First-principles data

compound & symmetry & functional & E$_f$ [eV/atom] \\
\hline
delafossite LaCuO2 & R-3m & rVV10 & -2.48 \\
Zn$_3$Be$_8$GeTe$_{12}$ & P1 & r²SCANh & -0.43 \\